First-principles data

[HSE06] VSn2PtSe8 in P3m1, -1.6% uniaxial strain along [0001]: maximum site-projected spin moment = 1.596 Bohr magnetons
[r2SCAN+D3(BJ)] Ba2CuSi2O7 in P-421m: maximum site-projected spin moment = 0.700 Bohr magnetons
[r2SCAN] Sr2MnSnO6 in I4/m, #87, +1.2% (001) biaxial strain: maximum site-projected spin moment = 2.627 Bohr magnetons, E_strained − E_unstrained = 3.415 meV per atom, mean biaxial stress (tension positive) = 3.715 GPa
[HSE06] MnSeO5 in C2/c, #15: maximum site-projected spin moment = 2.815 Bohr magnetons
[r2SCAN] LiY2RuO6 in C2/m, at 10 GPa: maximum site-projected spin moment = 2.028 Bohr magnetons
[MGGAC] Ca2ScRuO6 in C2/m: maximum site-projected spin moment = 2.195 Bohr magnetons
[PBEsol] ErPdO2 in R-3m, #166: maximum site-projected spin moment = 2.794 Bohr magnetons
[r2SCAN] Mg2MnHgTe4 in P3m1, on the lattice of Mg2CdHgTe4: maximum site-projected spin moment = 4.611 Bohr magnetons
[PBEsol] Cr3Zn3O8 in R-3m, spins parallel: maximum site-projected spin moment = 2.552 Bohr magnetons, near-Fermi-level density of states (DOS, window half-width ≈ 0.4 eV) = 0.478 states/eV per atom, spin polarization near the Fermi level = 100 %
[PBEsol] RuGe in P6/mmm, #191, in the unit cell of FeGe: maximum site-projected spin moment = 0.000 Bohr magnetons
[HSE06] Ba2V2Se2OF2 in I4/mmm, #139, uniaxial [100] strain of +1.5% (remark: not the ground state): maximum site-projected spin moment = 2.408 Bohr magnetons, E_strained − E_unstrained = 1.627 meV per atom, σ_uniaxial (tensile > 0) = 1.765 GPa
[r2SCAN] Ca3CrN3 in Cmcm, #63 (remark: doubtful: differences from other cells or methods may come from unequal k-meshes, smearings or other settings): maximum site-projected spin moment = 0.779 Bohr magnetons